crystal & space group & system & functional & remark & result \\
\hline
NbMgTeO$_{6}$ & P$\bar{3}$1c, No. 163 & - & hybrid DFT (HSE06) & - & theoretical lowest direct bandgap 2.13 eV \\
Hf2MnAl3 & P63/mmc & - & DFT (r2SCAN) & - & bulk modulus B 121 GPa \\
AlWO$_{4}$ & C2/m, No. 12 & - & DFT-PBEsol & - & E$_{form}$ -2.55 eV atom⁻¹ \\
ScTeI & P3m1, No. 156 & 2D sheet, 1 layer & HSE06+D3(BJ) & - & theoretical band gap E$_{g}$ 2.26 eV \\
ZrW$_{2}$S$_{5}$Te & Cm, No. 8 & - & PET-MAD-S 1.6+D3(BJ) (machine-learned potential) & without LO-TO splitting & ω$_{max}$(Γ) 409 cm⁻¹ \\
SnNi$_{5}$Ge & P4/mmm, No. 123 & - & DFT (r2SCAN) & - & number of 3d electrons per nickel atom in filled states 8.9; mean energy of the filled nickel 3d states measured from the Fermi level -1.83 eV; number of 5s electrons per tin atom in filled states 1.4; mean energy of the filled tin 5s states measured from the Fermi level -8.69 eV; number of 5p electrons per tin atom in filled states 3.0; mean energy of the filled tin 5p states measured from the Fermi level -4.43 eV \\
ScAl3 on N-terminated diamond(001) & - & - & DFT (r2SCAN) & - & interfacial energy σ 1.71 J/m2 \\
Al$_{x}$Ga$_{1-x}$As (x = 0.4375)–Ge$_{1-x}$Sn$_{x}$ (x = 0.125) heterointerface on Ge(110) & - & - & HSE06 + spin-orbit coupling & this method failed a lab check: barrier for electrons & CBO (Ge$_{0.875}$Sn$_{0.125}$ − Al$_{0.4375}$Ga$_{0.5625}$As) -0.513 eV \\
GaYTl$_{2}$Cl$_{6}$ & R$\bar{3}$, No. 148 & - & r2SCAN+rVV10 & - & shortest Y–Cl distance 2.62 angstrom; shortest Ga–Cl distance 2.93 angstrom; shortest Tl–Cl distance 3.17 angstrom \\
TaCoNi & Cmcm & - & r2SCAN+rVV10 & - & theoretical band gap E$_{g}$ 0.00 eV \\
Mn$_{5}$Ca$_{3}$Cl$_{16}$ & Cm, No. 8 & - & r2SCAN+U+rVV10 & - & Curie temperature T$_{C}$ 24 K; mean-field critical temperature 45 K; Weiss constant θ -28 K; energy span of the magnon dispersion 6.2 meV; spin wave stiffness D 53 meV Å²; exchange stiffness 0.18 pJ/m \\
Ga$_{16}$Rh$_{7}$Zr$_{6}$ & Fm$\bar{3}$m, No. 225 & - & DFT (r2SCAN) & - & optical dielectric constant (real part, 633 nm) 5.2; imaginary part of the relative permittivity at 633 nm 25 \\
AgZnGaSe3 & Cm & - & AMSET without the carriers' screening of phonons (r2SCAN's bands fitted to HSE06's, with spin-orbit coupling) & - & fraction of electron scattering due to polar phonons in the pure crystal at 600 K 96 %; best-to-worst-axis S²σ ratio at 600 K from AMSET, at the electron concentration that maximizes the best-axis S²σ 1.4; AMSET power factor at 600 K and optimal electron doping along the most favourable axis 6.0 μW/(cm K²); electron conductivity σ$_{n}$ at 600 K (10¹⁹ electrons/cm³, AMSET) 228 S/cm; μ$_{n}$ from AMSET at 600 K and 10¹⁹ electrons/cm³ 143 cm²/Vs \\
Zn$_{4}$O$_{3}$S (001) surface & I$\bar{4}$2m, No. 121 & outermost layer half a layer of Zn, subsurface 2 O, from the bulk band edges & hybrid DFT (HSE06) & - & surface ionization potential (IP) 6.06 eV \\
NbSeI3 & C2/c & - & r2SCAN+rVV10 & - & theoretical lowest direct bandgap 0.88 eV; theoretical band gap with SOC 0.87 eV \\
β-HfSrS$_{3}$ & - & - & DFT (r2SCAN) & - & strongest IR peak position 126 cm⁻¹; intensity of the strongest IR band 553 km/mol; infrared intensity sum 4311 km/mol; frequency of the highest polar LO mode 385 cm⁻¹ \\
Al$_{2}$Ba$_{2}$CsF$_{11}$ & I4/mmm, No. 139 & - & hybrid DFT (HSE06) & - & theoretical band gap E$_{g}$ 9.47 eV \\
AuPdW & P4/nmm, No. 129 & - & DFT (r2SCAN) & - & asymmetry parameter η of the W EFG tensor 0.00; EFG tensor eigenvalue V$_{zz}$ for Pd -0.81 ×10²¹ V/m²; asymmetry parameter η of the Pd EFG tensor 0.00; magnitude of C$_{Q}$(Pd) 12.9 MHz; highest ν$_{NQR}$(Pd) 3.87 MHz \\
TaSc$_{4}$N$_{5}$ & Immm, No. 71 & - & r2SCAN+DMFT at 600 K, paramagnetic & - & mass enhancement m*/m from DFT+DMFT 1.04; γ$_{DMFT}$ per f.u. 3.7 mJ/(mol K²); instantaneous local moment (DFT+DMFT) 1.514 μ_B; DMFT persistent local moment 0.09 μ_B; gap in the paramagnetic DMFT spectral function 0.0 eV \\
Cu3FeSe4 & Pmn21 & - & DFT (r2SCAN) & - & magnetization 0.22 T; Fermi-level spin polarization 75 % \\
full-Heusler Co$_{2}$CrGe & - & - & DFT-PBEsol & - & E$_{form}$ -0.14 eV atom⁻¹ \\
PtSrTe & P6$_{3}$/mmc, No. 194 & - & r2SCAN+rVV10 & - & partial DOS of Sr 4d states at E$_{F}$ per eV and Sr atom 0.033; partial DOS of Pt 5d states at E$_{F}$ per eV and Pt atom 0.025; partial DOS of Te 5s states at E$_{F}$ per eV and Te atom 0.006; partial DOS of Te 5p states at E$_{F}$ per eV and Te atom 0.030 \\
Fe$_{3}$LaGe$_{2}$ & P6$_{3}$/mmc, No. 194 & spins ferromagnetic & DFT (LDA) & - & near-Fermi-level density of states (DOS, window half-width ≈ 0.4 eV) 0.948 states/eV per atom; spin polarization near the Fermi level -29.65 % \\
Ga$_{2}$Ni$_{4}$ScLa & P$\bar{6}$m2, No. 187 & - & DFT (r2SCAN) & - & elastic shear modulus 36.0 GPa; Young's modulus E 96.6 GPa; Poisson's coefficient ν 0.34; density ρ 7.17 g/cc; bulk modulus −V(∂P/∂V) 99.6 GPa; elastic anisotropy (universal index) 0.89 \\